A missing Al atom in monoclinic InAl$_2$Sb$_3$ (Cc) (crystallographic site 4a located at 0.0, 0.25, 0.5) was studied in r²SCAN+rVV10 with HSE06 band edges, where its number of unpaired spins in charge state +1 equals 0.00, its number of unpaired spins in charge state -1 equals 0.00, its number of unpaired spins in charge state -2 equals 1 and its number of unpaired spins in charge state -3 equals 0.00.
Within r2SCAN, orthorhombic HfTi$_2$C (Cmmm) is found to have a Hf 5d partial density of states at the Fermi level per eV per Hf atom of 0.60, a Ti 3d partial density of states at the Fermi level per eV per Ti atom of 0.98 and a C 2p partial density of states at the Fermi level per eV per C atom of 0.11.
tetragonal PtCuZn (I4mm) was studied in PBEsol, where its cell volume per atom equals 13.1 Å^3/atom.
NbCoNiRh (Pmmm) was studied in r2SCAN, where its plasma energy equals 3.74 eV, its Fermi velocity v$_F$ (rms) equals 4.74 ×10⁵ m/s, its electrical resistivity times electron MFP equals 18.6 ×10⁻¹⁶ Ω m², its lowest plasma frequency ω$_p$ equals 3.38 eV, its maximum Drude plasma frequency equals 3.97 eV and its best-axis ρλ equals 17.0 ×10⁻¹⁶ Ω m².
Within r²SCAN+rVV10, orthorhombic Tl$_2$CuVS$_4$ (Fddd) is found to have a calculated min. direct gap (incl. SOC) of 1.32 eV.
triclinic NiV(BO$_3$)$_2$ (P-1) was studied in r²SCAN+U, where its rms vibrational amplitude of B in the a direction at 298 K equals 0.061 angstrom, its rms displacement u$_{rms}$ of B along [010] at T = 298 K equals 0.062 angstrom, its 298 K rms displacement ⟨u_c²⟩^(1/2) of boron atoms equals 0.070 angstrom, its rms vibrational amplitude of O in the a direction at 298 K equals 0.063 angstrom, its rms displacement u$_{rms}$ of O along [010] at T = 298 K equals 0.066 angstrom and its 298 K rms displacement ⟨u_c²⟩^(1/2) of oxygen atoms equals 0.075 angstrom.
tetragonal SrMg$_{14}$NiO$_{16}$ (P4/mmm) was studied in r²SCAN+U, where its c-axis hole mass m$_h$,c equals 0.26 m_e.
Within r2SCAN, orthorhombic ScZr$_2$Co (Pnma) is found to have an imaginary part of the interband dielectric function at 3 eV of 15 and an imaginary part of the interband dielectric function at 5 eV of 7.5.